First-principles data

cubic perovskite KPaO$_3$ / DFT (r2SCAN) / calculated density: 6.39 g/cm³ / energy relative to competing phases: -63 meV/atom / cohesive energy: 6.52 eV per atom
Eu$_2$OsH$_6$ (P6$_3$mc, hexagonal) / DFT (r2SCAN) / calculated minimum direct band gap: 0.63 eV